| Compound | Symmetry | Case | Functional | Volume [Å³/atom] |
|---|---|---|---|---|
| BaScAgS2Se | Cmcm | at p = 3 GPa | DFT (PBEsol) | 21.9 |